r2SCAN meta-GGA predicts that a (100)-oriented surface of Sn3Ti2 [Cmce] (terminated by Ti0.25Sn0.25 (out of TiSn), with TiSn2 beneath and, on the other side, terminated by Ti0.75Sn0.75 (out of TiSn), with TiSn2 beneath) has a mean surface energy of 1.18 J/m² and a mean tensile surface stress averaged over directions of 0.4 N/m. r2SCAN meta-GGA gives a (010)-oriented surface of GePt2Sr2 [Fdd2] (Ge-terminated, with Sr beneath and, on the other side, Sr-terminated, with 2 Pt beneath) a mean surface energy of 0.88 J/m² and a mean tensile surface stress averaged over directions of 1.1 N/m. r2SCAN meta-GGA predicts that a (10-10)-oriented surface of CaIr2P2 [P3_221] (terminated by a half-occupied layer of P, with Ca beneath and, on the other side, terminated by a half-occupied layer of P, with P and Ir beneath) has a mean surface energy of 1.44 J/m² and a mean tensile surface stress averaged over directions of 1.5 N/m. r2SCAN meta-GGA gives a (11-20)-oriented surface of Co12Hf2P7 [P-6] (CoP-terminated, with P beneath and, on the other side, Co-terminated, with Hf2P, Co, CoP and CoP beneath) a mean surface energy of 2.44 J/m² and a mean tensile surface stress averaged over directions of 1.3 N/m. r2SCAN+rVV10 gives a (001)-oriented surface of AlGaInSb3 [Imm2] (In-terminated, with Sb and Al beneath and, on the other side, Sb-terminated, with Ga, Sb and Al beneath) a mean surface energy of 0.90 J/m² and a mean tensile surface stress averaged over directions of 0.6 N/m. r2SCAN+rVV10 gives a (001)-oriented surface of InSbSn2 [I-42d] (InSb-terminated, with 2 Sn beneath and, on the other side, terminated by 2 Sn, with InSb beneath) a mean surface energy of 0.58 J/m² and a mean tensile surface stress averaged over directions of 0.7 N/m. r2SCAN meta-GGA gives the (111) surface of ScB12 [Fm-3m] (ending in 6 B over 3 B and, on the other side, ending in 3 B over Sc) a mean surface energy of 3.14 J/m² and a mean tensile surface stress averaged over directions of 1.0 N/m. r2SCAN meta-GGA predicts that the (10-1) surface of SrCa2YS4 [P2/m] (ending in SrCaS2 over CaYS2 and, on the other side, ending in CaYS2 over SrCaS2) has a mean surface energy of 0.56 J/m² and a mean tensile surface stress averaged over directions of 1.1 N/m. r2SCAN meta-GGA predicts that a (101)-oriented surface of CoCu2O2S2Sr2 [I4/mmm] (S-terminated, with Cu beneath and, on the other side, CoO-terminated, with S beneath) has a mean surface energy of 0.88 J/m², a filled surface states above valence top of 0.32 eV and a mean tensile surface stress averaged over directions of 1.2 N/m. r2SCAN meta-GGA predicts that the (10-11) surface of Mn3Sn2Ge [P6/mmm] (ending in 2 Mn over Sn and, on the other side, ending in Sn over MnGe) has a mean surface energy of 1.16 J/m² and a mean tensile surface stress averaged over directions of 0.1 N/m. r2SCAN meta-GGA gives a (101)-oriented surface of CdPPd5 [P4/mmm] (Pd-terminated, with Pd and Pd beneath and, on the other side, Pd-terminated, with Pd and CdP beneath) a mean surface energy of 1.46 J/m² and a mean tensile surface stress averaged over directions of 1.5 N/m. r2SCAN+rVV10 predicts that a (110)-oriented surface of BiCl6Tl3 [P4_2/m] (terminated by a half-occupied layer of Tl, with Cl beneath) has a mean surface energy of 0.22 J/m² and a mean tensile surface stress averaged over directions of 0.1 N/m. r2SCAN meta-GGA gives a (001)-oriented surface of N5Sc4Ti [I4/mmm] (ScN-terminated, with TiN beneath and, on the other side, ScN-terminated, with ScN, ScN and TiN beneath) a mean surface energy of 1.34 J/m² and a mean tensile surface stress averaged over directions of 2.9 N/m. r2SCAN meta-GGA gives a (100)-oriented surface of yttrium orthoborate (YBO3) [Cmcm] (YBO3-terminated, with O beneath and, on the other side, O-terminated, with B beneath) a mean surface energy of 0.81 J/m², a filled surface states above valence top of 0.28 eV, an empty surface states below conduction bottom of 0.23 eV and a mean tensile surface stress averaged over directions of 0.5 N/m. r2SCAN meta-GGA predicts that the (100) surface of MgPdAgGa [F-43m] (ending in PdAg over MgGa and, on the other side, ending in MgGa over PdAg) has a mean surface energy of 1.25 J/m² and a mean tensile surface stress averaged over directions of 1.8 N/m. r2SCAN meta-GGA gives a (100)-oriented surface of Mn3Ti5 [P4/mmm] (Ti3Mn-terminated, with Ti2Mn2 beneath and, on the other side, Ti2Mn2-terminated, with Ti3Mn beneath) a mean surface energy of 1.71 J/m² and a mean tensile surface stress averaged over directions of 2.3 N/m.